With r²SCAN, we obtain for SrYGa4 intermetallic [I-4m2] an average volume per atom of 23 Å3/atom. With WC, we obtain for RuSn intermetallic [Pm-3m] an average volume per atom of 17 Å3/atom.